First-principles data

* sodium lithium actinium phosphide (NaLi₂AcP₂) (P3̄m1): DFT-r2SCAN unit cell volume (6 atoms) 122.0 Å³, volume per atom 20.33 Å³